Computed values

AgTi₂ [I4/mmm, no. 139]; DFT (PBEsol); unit-cell volume 99.21 Å³; number of formula units Z 2
AlCr [I4₁/amd, no. 141]; DFT (r2SCAN) (remark: doubtful); volume of the conventional unit cell (16 atoms) 263.2 Å³
As₄Ba₄BiPd₈Sb₃ [Amm2, no. 38]; PET-OMat-S (machine-learned potential); unit-cell volume (40 atoms) 951.3 Å³; volume per atom 23.78 Å³
alpha-FSY [P4/nmm, no. 129]; hybrid DFT (HSE06); unit-cell volume 96.84 Å³; number of formula units Z 2; volume per atom 16.14 Å³
SiC [P-6m2]; vdW-DF-cx; cell volume (4 atoms) 54.09 Å³; volume per atom 13.52 Å³
CuSn₂Sr [Cmcm, no. 63]; DFT (r2SCAN); volume of the unit cell (Z = 4) 407.8 Å³
AuIn₃Pt₂Sc₃ [P-62m, no. 189]; DFT (r2SCAN); volume of the conventional unit cell (Z = 1) 176.3 Å³
Ni₂O₈Sr₃Y [Amm2, no. 38]; r2SCAN+U; unit-cell volume (Z = 2) 347.2 Å³
Al₂GaIn₂N₅ [I-4m2, no. 119]; DFT (r2SCAN); cell volume V 250.5 Å³; number of formula units Z 2; volume per atom 12.52 Å³
Sr3EuS4 [Pm-3m]; DFT (PBE); unit cell volume (Z = 1) 217.8 Å³
BaH₂P₂O₆·2H₂O [C222₁, no. 20]; DFT (r2SCAN); conventional cell volume (68 atoms) 731.0 Å³
ClH₃Li₄O₃ [P2₁/m, no. 11]; PW91; unit cell volume (22 atoms) 253.7 Å³